Computed values

Ni2ZnSi in P21 by r²SCAN → unit-cell volume 91.36 Å³, number of atoms in the cell 8
zinc indium tin nitride ZnIn2SnN4 in Pmm2 by GAM → unit-cell volume (Z = 1) 124.5 Å³
GaPb3 in Fm-3m by GGA-PBE → unit-cell volume (Z = 4) 472.1 Å³
cadmium mercury zinc telluride CdHgZnTe3 in P3m1 by MACE-MPA-0 (machine-learned potential) → unit-cell volume (Z = 1) 207.1 Å³
Sr2IrPtN2 in Pmmm by HSE → unit-cell volume (Z = 1) 111.6 Å³
LaPtAgAl2 in P4/nmm by r²SCAN → unit-cell volume (10 atoms) 204.2 Å³
yttrium indium telluride YIn3Te4 in Pm-3m by r2SCAN+rVV10 → unit-cell volume (8 atoms) 245.7 Å³
TiPb2O6 in P-31m by GGA-PBEsol → unit-cell volume (9 atoms) 111.0 Å³, volume per atom 12.33 Å³